Q: What does r2SCAN meta-GGA give for rhombohedral Zr2Co3Pt (space group R-3m)?
A: The EFG asymmetry parameter η at the Zr site is 0.00, the cobalt electric field gradient (Vzz) is 3.41 ×10²¹ V/m² and the EFG asymmetry parameter η at the Co site is 0.63.

Q: What does DFT (PBEsol) give for trigonal Sb2B2P3As (space group P3m1) (remark: without LO-TO splitting)?
A: The highest phonon wavenumber at q = 0 (without LO–TO splitting) is 816 1/cm.

Q: What does HSE06+D3(BJ) give for trigonal PtTeS (space group P3m1)?
A: The calculated Eg is 0.00 eV.

Q: What does r2SCAN meta-GGA give for trigonal La2PdPt3Ga2 (space group P3m1)?
A: The rigidity modulus is 34.9 GPa, the Young's modulus E is 94.4 GPa, the Poisson ratio (ν) is 0.35, the crystal density is 11.1 g/cm^3, the bulk modulus of elasticity is 102 GPa and the universal anisotropic index is 0.24.

Task: estimate the HSE06 hybrid DFT result for tetragonal Ti4AuIn3 (space group P4/mmm).
Answer: density of states within about 0.4 eV of the Fermi energy 0.618 states/eV per atom

Q: What does r2SCAN meta-GGA give for orthorhombic Y2ScIrGa3Ge2 (space group Amm2) (remark: metallic, and in good metals electrons carry most of the heat)?
A: The ratio of bulk to shear moduli (K/G) is 1.53, the longitudinal sound velocity vL is 5.06 km/s, the shear wave velocity is 2.99 km/s, the average speed of sound is 3.31 km/s, the TD is 370 K and the minimum phonon thermal conductivity is 0.87 W/mK.

Q: What does r2SCAN meta-GGA give for BaPtZn2Sn (space group I4mm)?
A: The reflectivity (450 nm) is 56 %, the reflectivity (550 nm) is 67 %, the reflectivity (633 nm) is 64 % and the reflectivity (650 nm) is 64 %.

Task: estimate the r2SCAN+rVV10 result for monoclinic C18H16N2PtS2 (space group Cc).
Answer: formation energy -0.03 eV per atom

Q: What does r2SCAN meta-GGA give for orthorhombic Li2ZrWN4 (space group Pmn2_1)?
A: The lithium electric field gradient (Vzz) is 0.16 ×10²¹ V/m², the EFG asymmetry parameter η at the Li site is 0.44, the unsigned quadrupole coupling constant (QCC) of Li is 0.155 MHz, the highest NQR transition frequency for Li is 0.080 MHz, the zirconium electric field gradient (Vzz) is 4.07 ×10²¹ V/m² and the EFG asymmetry parameter η at the Zr site is 0.12.

Q: What does r2SCAN+rVV10 give for monoclinic K2Ba3I8 (space group C2/m)?
A: The V/N is 53.7 Å³ per atom.

Task: estimate the HSE06 hybrid DFT result for V_{Cu} in hexagonal Tb3CuSnS7 (space group P6_3) (remark: 4f levels left out).
Answer: trap level Et − Ev (+/-) 0.53 eV and trap depth Ec − Et (+/-) 2.03 eV

Q: What does HSE06 + spin-orbit coupling give for holes in the valence band of hexagonal Ca2NI (space group P6_3/mmc)?
A: The S (900 K, doping 1e+18 cm⁻³) is 722 μV/K, the S (900 K, doping 1e+19 cm⁻³) is 525 μV/K, the S (900 K, doping 1e+20 cm⁻³) is 337 μV/K and the S (900 K, doping 1e+21 cm⁻³) is 196 μV/K.

Q: What does r2SCAN meta-GGA give for tetragonal SnPb4CGe4 (space group I-4m2)?
A: The formation energy is 0.50 eV per atom.

Task: estimate the r2SCAN with HSE06 band edges result for S on F's site in BaZn(CO3)F2 (space group P63/m) (remark: further charges may be stable).
Answer: ZPL energy for electron capture by the 0 charge state 4.10 eV, Franck–Condon shift for electron capture at charge 0 1.18 eV, mean phonon energy ħω for electron capture at q = 0 46 meV, lower-bound estimate of the Huang–Rhys parameter S for electron trapping in charge state 0 25.6, classical barrier height Eb for radiationless electron capture at defect charge 0 1.82 eV and photoluminescence peak energy for radiative recombination of a conduction-band electron with the defect in charge state 0 2.93 eV

Q: What does r2SCAN meta-GGA give for orthorhombic Ba2Rh5As4 (space group Fmmm)?
A: The density of states at the Fermi energy is 0.51 per eV per atom.

Task: estimate the r2SCAN+rVV10 with HSE06 band edges result for Pmc21 InGaN2(100) [wurtzite (11-20)] on R-3m LiRhO2(0001).
Answer: ΔEv (film relative to the substrate) 0.46 eV and ΔEc (film relative to the substrate) -1.32 eV